At the r2SCAN+rVV10 level, orthorhombic CrAsS3 (Pnma) shows an isochoric heat capacity (50 K) of 22.5 J/(mol K), an isochoric heat capacity (100 K) of 57.0 J/(mol K), an isochoric heat capacity (200 K) of 97.0 J/(mol K), an isochoric heat capacity (298 K) of 110.5 J/(mol K), an isochoric heat capacity (600 K) of 121.0 J/(mol K) and an isochoric heat capacity (1000 K) of 123.5 J/(mol K). At the r²SCAN level, orthorhombic KSmF4 (Pnma) shows a vibrational entropy (50 K) of 10.2 J/(mol K), a vibrational entropy (100 K) of 41.4 J/(mol K), a vibrational entropy (200 K) of 106.8 J/(mol K), a vibrational entropy (298 K) of 156.6 J/(mol K), a vibrational entropy (600 K) of 255.0 J/(mol K) and a vibrational entropy (1000 K) of 330.0 J/(mol K). At the r²SCAN level, cubic PdSn2 (Fm-3m) shows a mean linear thermal expansion coefficient at 300 K of 13.67 10⁻⁶/K, a mean Grüneisen parameter at 300 K of 2.050, a heat capacity at constant pressure at 300 K of 75.60 J/(mol K) and an entropy at 298.15 K of 128.16 J/(mol K). According to r²SCAN, cubic Sr12Pd6In (Im-3) has an energy above hull of 56 meV/atom, a cohesive energy of 3.01 eV/atom, a states at Fermi level of 0.51 per eV per atom, an unenhanced Sommerfeld coefficient of 22.8 mJ/(mol K²) and a density of 4.54 g/cm³. According to r2SCAN+rVV10, trigonal CaEu2Te3 (P-3m1) has an energy above hull of 5 meV/atom, a cohesive energy of 4.37 eV/atom, a states at Fermi level of 0.15 per eV per atom, an unenhanced Sommerfeld coefficient of 2.10 mJ/(mol K²), a density of 5.97 g/cm³ and a formation energy with spin-orbit coupling of -1.942 eV/atom. At the PBEsol+DMFT level, D022 VNi3 shows an electronic heat capacity coefficient γ of 7.500 mJ/(mol K²). According to r2SCAN+rVV10, orthorhombic In4Te3 (tetraindium tritelluride) (Pnnm) has an isochoric heat capacity (50 K) of 104.3 J/(mol K), an isochoric heat capacity (100 K) of 148.4 J/(mol K), an isochoric heat capacity (200 K) of 167.3 J/(mol K), an isochoric heat capacity (298 K) of 170.8 J/(mol K), an isochoric heat capacity (600 K) of 173.6 J/(mol K) and an isochoric heat capacity (1000 K) of 174.3 J/(mol K). At the r2SCAN, quasi-harmonic to first order, at constant pressure, with the electrons' part, if any level, cubic Pd16Se7 (I-43m) shows a heat capacity at constant pressure at 300 K by r2SCAN of 570 J/(mol K). At the PBEsol+DMFT level, RuNiCu (P3m1) shows an electronic heat capacity coefficient γ of 11.685 mJ/(mol K²). In experiments on MgNi2 (P63/mmc), the standard entropy is 88.7 J/(mol K) (298 K). At the r2SCAN, harmonic level, cubic MgNi2 (Fd-3m) shows a ratio of the lowest phonon gap's upper edge to its lower (1 if there is no gap) by r2SCAN of 1, a zero-point energy by r2SCAN of 38.8 meV per atom and a vibrational entropy at 298 K by r2SCAN of 82.5 J/(mol K). At the r²SCAN level, orthorhombic Sr2ScGaS5 (Cmc21) shows a vibrational entropy (50 K) of 25.2 J/(mol K), a vibrational entropy (100 K) of 86.4 J/(mol K), a vibrational entropy (200 K) of 196.2 J/(mol K), a vibrational entropy (298 K) of 275.4 J/(mol K), a vibrational entropy (600 K) of 424.8 J/(mol K) and a vibrational entropy (1000 K) of 538.2 J/(mol K). At the PBEsol+DMFT level, tetragonal Ta5Cr4 (I4/mmm) shows an electronic heat capacity coefficient γ of 22.113 mJ/(mol K²). At the r2SCAN+rVV10 level, trigonal Rb3Ag2CaCl9 (P-3m1) shows an energy above hull of 49 meV/atom, a cohesive energy of 3.27 eV/atom, a states at Fermi level of 0.30 per eV per atom, an unenhanced Sommerfeld coefficient of 10.6 mJ/(mol K²) and a density of 3.37 g/cm³. According to r2SCAN+rVV10, K4Np3HfS8 (R-3m) has an energy above hull of 24 meV/atom, a cohesive energy of 4.97 eV/atom, a states at Fermi level of 0.17 per eV per atom, an unenhanced Sommerfeld coefficient of 6.2 mJ/(mol K²), a density of 5.29 g/cm³ and a formation energy with spin-orbit coupling of -1.830 eV/atom. According to r²SCAN, tetragonal Cu2FeSnSe4 (CFTSe) (I-42m) has a vibrational entropy (50 K) of 44.0 J/(mol K), a vibrational entropy (100 K) of 117.6 J/(mol K), a vibrational entropy (200 K) of 230.4 J/(mol K), a vibrational entropy (298 K) of 304.8 J/(mol K), a vibrational entropy (600 K) of 440.8 J/(mol K) and a vibrational entropy (1000 K) of 541.6 J/(mol K). At the r²SCAN level, monoclinic SrCa2Fe6As6 (C2/m) shows an energy above hull of 8 meV/atom, a cohesive energy of 4.01 eV/atom, a states at Fermi level of 0.10 per eV per atom, an unenhanced Sommerfeld coefficient of 3.6 mJ/(mol K²) and a density of 5.53 g/cm³. At the r²SCAN level, tetragonal Ti2V2Co (I4/mmm) shows an energy above hull of 18 meV/atom, a cohesive energy of 4.84 eV/atom, a states at Fermi level of 1.08 per eV per atom, an unenhanced Sommerfeld coefficient of 12.70 mJ/(mol K²) and a density of 6.12 g/cm³. According to PBEsol+DMFT, tetragonal CoNi5In2 (I4/mmm) has an electronic heat capacity coefficient γ of 116.40 mJ/(mol K²). According to r²SCAN, tetragonal Ba2PdPt4Sn3 (P-4m2) has an energy above hull of 71 meV/atom, a cohesive energy of 4.82 eV/atom, a states at Fermi level of 0.53 per eV per atom, an unenhanced Sommerfeld coefficient of 12.5 mJ/(mol K²), a density of 10.72 g/cm³ and a formation energy with spin-orbit coupling of -0.717 eV/atom. According to r²SCAN, trigonal LaGaGe (P3m1) has an energy above hull of 0.0 meV/atom, a cohesive energy of 4.41 eV/atom, a states at Fermi level of 0.17 per eV per atom, an unenhanced Sommerfeld coefficient of 1.17 mJ/(mol K²) and a density of 6.56 g/cm³. According to r²SCAN, YbPdO3 (Cmcm) has an energy above hull of 112 meV/atom, a cohesive energy of 4.83 eV/atom, a states at Fermi level of 0.71 per eV per atom, an unenhanced Sommerfeld coefficient of 8.40 mJ/(mol K²), a density of 9.63 g/cm³ and a formation energy with spin-orbit coupling of -1.930 eV/atom. According to r²SCAN, Ag3Sn with Au on 9 of 18 Ag sites and Al on 1 of 6 Sn sites has a volume change on forming from the elements of -4.37 %, a heat of formation of -0.0763 eV/atom and an energy above competing phases of 0.0482 eV/atom. At the r²SCAN level, tetragonal Pd7AuTe2 (I4/mmm) shows an energy above hull of 44 meV/atom, a cohesive energy of 3.87 eV/atom, a states at Fermi level of 0.62 per eV per atom, an unenhanced Sommerfeld coefficient of 14.6 mJ/(mol K²), a density of 11.02 g/cm³ and a formation energy with spin-orbit coupling of -0.191 eV/atom. According to r²SCAN, tetragonal SmBi2O4I (P4/mmm) has a vibrational entropy (50 K) of 32.8 J/(mol K), a vibrational entropy (100 K) of 86.4 J/(mol K), a vibrational entropy (200 K) of 172.8 J/(mol K), a vibrational entropy (298 K) of 237.6 J/(mol K), a vibrational entropy (600 K) of 366.4 J/(mol K) and a vibrational entropy (1000 K) of 466.4 J/(mol K).